First-principles data

When Zn5Se2Te3 (R3m) is calculated with Stillinger-Weber (force field), the conventional cell volume (hexagonal axes, 30 atoms) is 782.5 Å³. We ran r²SCAN on Na4In4Po3Te (Cm) and found that its unit cell volume (24 atoms) is 800.4 Å³.